Formula & Symmetry & Method & Result \\
\hline
NbIrSn & F4̄3m, no. 216 & r2SCAN & average volume per atom 19.9 A^3/atom \\
Sc₂O₂S (0001)/Cu₂O (111) junction & - & r²SCAN+rVV10 with HSE06 band edges & VBO (Sc₂O₂S relative to Cu₂O) -0.791 eV; CBO (Sc₂O₂S relative to Cu₂O) 0.500 eV \\